Computed values

Task: estimate the r2SCAN result for Ti on Ga's site next to interstitial O in β-Ga2O3 in C2/m.
Answer: (+1/+2) defect level above the top of the valence band -0.16 eV and (-1/+1) defect level above the top of the valence band 1.54 eV

Q: What does r2SCAN with HSE06 band edges give for an erbium substitutional on copper in kesterite SnBeCu2Se4 (Wyckoff position 2a (0, 0, 0)) (remark: further charges may be stable; 4f levels left out)?
A: The (0/+2) defect level above the top of the valence band is 0.85 eV and the (0/+2) defect level below the bottom of the conduction band is 0.35 eV.

Q: What does HSE06 give for a lithium substitutional on strontium in monoclinic Ga4Y2Sr6O15 in C2 (Wyckoff position 2a (0, 0, 0)) (remark: further charges may be stable)?
A: The (0/+1) defect level above the top of the valence band is 0.53 eV, the donor ionization energy (0/+1) is 4.71 eV, the acceptor ionization energy (-1/0) is 0.81 eV and the (-1/0) defect level below the bottom of the conduction band is 4.42 eV.

Task: estimate the r2SCAN with HSE06 band edges result for a titanium substitutional on tantalum in rhombohedral TaBa3NaO6 in R-3c.
Answer: (0/+1) defect level above the top of the valence band 1.03 eV, donor ionization energy (0/+1) 3.89 eV, acceptor ionization energy (-1/0) 1.18 eV and (-1/0) defect level below the bottom of the conduction band 3.74 eV

Task: estimate the r2SCAN with HSE06 band edges result for a nitrogen substitutional on carbon in cubic Sc4C3 in I-43d (remark: further charges may be stable).
Answer: (0/+1) defect level above the top of the valence band 1.01 eV and donor ionization energy (0/+1) 0.00 eV

Q: What does r2SCAN give for an oxygen divacancy in alpha-quartz silica in P3221 (remark: v_O–v_O(+4) may not be converged; v_O–v_O(+2) may not be converged)?
A: The (+2/+4) defect level above the top of the valence band is 1.43 eV.

Task: estimate the r2SCAN with HSE06 band edges result for a manganese substitutional on lithium in beta-lithium phosphate (4b site (0.25, 0.33, 0.5)) (remark: further charges may be stable).
Answer: (+1/+2) defect level above the top of the valence band 1.18 eV, (+1/+2) defect level below the bottom of the conduction band 6.83 eV, (-1/+1) defect level above the top of the valence band 6.09 eV, (-1/+1) defect level below the bottom of the conduction band 1.92 eV, (-2/-1) defect level above the top of the valence band 7.59 eV and (-2/-1) defect level below the bottom of the conduction band 0.42 eV

Q: What does HSE06 give for Cl vacancy in CuAlCl4 in P-42c?
A: The (0/+1) defect level above the top of the valence band is 1.96 eV, the donor ionization energy (0/+1) is 2.53 eV, the acceptor ionization energy (-1/0) is 1.98 eV and the (-1/0) defect level below the bottom of the conduction band is 2.51 eV.

Task: estimate the PBE0 result for Mo on In's site next to Sn on In's site in bixbyite In2O3 in Ia-3 (remark: at or just beyond a band edge in HSE06).
Answer: (+1/+2) defect level above the top of the valence band 3.06 eV and (+1/+2) defect level below the bottom of the conduction band 0.24 eV

Task: estimate the HSE06 result for a fluorine substitutional on oxygen in ZrCuSiAs-type ZnLaAsO in P4/nmm.
Answer: (0/+1) defect level above the top of the valence band 1.31 eV and donor ionization energy (0/+1) 0.00 eV

Q: What does r2SCAN+rVV10 with HSE06 band edges give for the tellurium self-interstitial in tetragonal Al2CaTe4 in P4/nbm?
A: The (+1/+2) defect level above the top of the valence band is 1.12 eV, the (+1/+2) defect level below the bottom of the conduction band is 0.85 eV, the (0/+1) defect level above the top of the valence band is 1.22 eV, the donor ionization energy (0/+1) is 0.75 eV, the acceptor ionization energy (-1/0) is 1.73 eV and the (-1/0) defect level below the bottom of the conduction band is 0.24 eV.

Task: estimate the DD-RSH-CAM result for Y on Cd's site in zinc-blende CdSe in F-43m (remark: further charges may be stable).
Answer: (0/+1) defect level above the top of the valence band 2.00 eV and donor ionization energy (0/+1) 0.01 eV

Q: What does HSE06 give for a carbon interstitial in amorphous Al2MgO4 (site-averaged) (remark: this method failed its lab check; a learned potential made the glass)?
A: The (+2/+3) defect level above the top of the valence band is 0.81 eV, the (+2/+3) defect level below the bottom of the conduction band is 4.36 eV, the (+1/+2) defect level above the top of the valence band is 3.52 eV, the (+1/+2) defect level below the bottom of the conduction band is 1.65 eV, the (0/+1) defect level above the top of the valence band is 3.09 eV and the donor ionization energy (0/+1) is 2.09 eV.

Task: estimate the HSE06 result for a magnesium substitutional on terbium in monoclinic DyTb2Cs3S6 in C2/m (remark: 4f levels left out).
Answer: (-1/+1) defect level above the top of the valence band 0.74 eV and (-1/+1) defect level below the bottom of the conduction band 2.25 eV

Q: What does r2SCAN with HSE06 band edges give for Ta vacancy in Sr3Ta6Si4O26 in P-62m (remark: further charges may be stable)?
A: The (+2/+3) defect level above the top of the valence band is 1.06 eV, the (+2/+3) defect level below the bottom of the conduction band is 3.65 eV, the (0/+2) defect level above the top of the valence band is 1.67 eV, the (0/+2) defect level below the bottom of the conduction band is 3.03 eV, the (-5/0) defect level above the top of the valence band is 2.23 eV and the (-5/0) defect level below the bottom of the conduction band is 2.47 eV.

Task: estimate the r2SCAN with HSE06 band edges result for a hydrogen interstitial in orthorhombic Hf3O3N2 in Cmcm (remark: further charges may be stable).
Answer: (-1/+1) defect level above the top of the valence band 2.78 eV and (-1/+1) defect level below the bottom of the conduction band 1.79 eV

Q: What does r2SCAN with HSE06 band edges give for an aluminum substitutional on magnesium in orthorhombic MgCrO4 (magnesium chromate) in Cmcm (remark: further charges may be stable)?
A: The (0/+1) defect level above the top of the valence band is 2.62 eV and the donor ionization energy (0/+1) is 1.16 eV.

Q: What does r2SCAN with HSE06 band edges give for a beryllium substitutional on boron in rhombohedral NaBS2 (sodium metathioborate) in R-3c?
A: The acceptor ionization energy (-1/0) is 0.90 eV and the (-1/0) defect level below the bottom of the conduction band is 2.59 eV.

Q: What does HSE06 give for a nitrogen vacancy defect in tetragonal HfBaN2 in P4/nmm (on the 2c site with fractional coordinates (0.25, 0.25, 0.68)) (remark: further charges may be stable)?
A: The (+1/+2) defect level above the top of the valence band is 0.95 eV, the (+1/+2) defect level below the bottom of the conduction band is 1.34 eV, the (0/+1) defect level above the top of the valence band is 2.29 eV and the donor ionization energy (0/+1) is 0.00 eV.

Task: estimate the r2SCAN with HSE06 band edges result for an aluminum substitutional on silicon in orthorhombic MgSiP2 (magnesium silicon phosphide) in Pna21 (remark: further charges may be stable).
Answer: (-1/+1) defect level above the top of the valence band 0.11 eV and (-1/+1) defect level below the bottom of the conduction band 2.43 eV

Q: What does HSE06 give for the zinc self-interstitial in gahnite (zinc aluminate) (remark: further charges may be stable)?
A: The (+1/+2) defect level above the top of the valence band is 5.34 eV, the (+1/+2) defect level below the bottom of the conduction band is 0.64 eV, the (0/+1) defect level above the top of the valence band is 5.42 eV and the donor ionization energy (0/+1) is 0.57 eV.

Q: What does HSE06 give for Ga on Na's site in NaGaO2 in Pna21 (remark: further charges may be stable)?
A: The (0/+2) defect level above the top of the valence band is 3.44 eV and the (0/+2) defect level below the bottom of the conduction band is 1.22 eV.

Q: What does r2SCAN with HSE06 band edges give for an oxygen vacancy defect in karrooite (magnesium dititanate) (Wyckoff position 8f (0, 0.05, 0.11)) (remark: further charges may be stable)?
A: The (+1/+2) defect level above the top of the valence band is 3.70 eV and the (+1/+2) defect level below the bottom of the conduction band is 0.79 eV.

Task: estimate the DD-RSH-CAM result for a tellurium substitutional on bromine in trigonal InKBr3 in P-3 (Wyckoff site 6g, x = 0.09, y = 0.39, z = 0.12).
Answer: (-1/+1) defect level above the top of the valence band 2.49 eV and (-1/+1) defect level below the bottom of the conduction band 2.18 eV

Q: What does r2SCAN with HSE06 band edges give for a carbon vacancy defect in tetragonal Mg2B24C in P-4n2 (remark: further charges may be stable)?
A: The (0/+2) defect level above the top of the valence band is 0.94 eV, the (0/+2) defect level below the bottom of the conduction band is 2.45 eV, the acceptor ionization energy (-1/0) is 1.06 eV and the (-1/0) defect level below the bottom of the conduction band is 2.33 eV.

Task: estimate the r2SCAN result for a complex of a sulfur substitutional on oxygen and a scandium substitutional on hafnium in m-hafnium oxide (remark: S_O–Sc_Hf(+5) may not be converged; a level of S_O–Sc_Hf may be missing).
Answer: (+3/+5) defect level above the top of the valence band 0.49 eV

Q: What does HSE06 give for a titanium substitutional on yttrium in orthorhombic yttrium fluoride in Pnma (remark: further charges may be stable)?
A: The (0/+1) defect level above the top of the valence band is 4.18 eV, the donor ionization energy (0/+1) is 6.07 eV, the acceptor ionization energy (-1/0) is 6.87 eV, the (-1/0) defect level below the bottom of the conduction band is 3.38 eV, the (-3/-1) defect level above the top of the valence band is 9.92 eV and the (-3/-1) defect level below the bottom of the conduction band is 0.32 eV.

Task: estimate the r2SCAN with HSE06 band edges result for interstitial Si in YSi3N5 in P212121.
Answer: (+2/+4) defect level above the top of the valence band 1.86 eV, (+2/+4) defect level below the bottom of the conduction band 3.29 eV, (+1/+2) defect level above the top of the valence band 2.51 eV, (+1/+2) defect level below the bottom of the conduction band 2.63 eV, (0/+1) defect level above the top of the valence band 3.22 eV and donor ionization energy (0/+1) 1.93 eV

Task: estimate the DD-RSH-CAM result for a sulfur vacancy defect in tetragonal Cd3Mg2TeS4 in I-4m2 (crystallographic site 4f, (x, y, z) = (0, 0.5, 0.64)) (remark: further charges may be stable).
Answer: (0/+2) defect level above the top of the valence band 1.05 eV and (0/+2) defect level below the bottom of the conduction band 1.26 eV

Task: estimate the HSE06 result for a fluorine substitutional on oxygen in orthorhombic SnHfO4 in Cmmm (Wyckoff site 4h, x = 0.2, y = 0, z = 0.5) (remark: further charges may be stable).
Answer: (0/+1) defect level above the top of the valence band 4.10 eV and donor ionization energy (0/+1) 0.02 eV

Task: estimate the HSE06 result for Li on Hf's site in Li2HfO3 in C2/c.
Answer: (-3/-2) defect level above the top of the valence band 1.44 eV and (-3/-2) defect level below the bottom of the conduction band 4.58 eV

Q: What does r2SCAN with HSE06 band edges give for a nitrogen substitutional on sulfur in monoclinic GaCuOS in P21/c?
A: The acceptor ionization energy (-1/0) is 0.13 eV and the (-1/0) defect level below the bottom of the conduction band is 1.21 eV.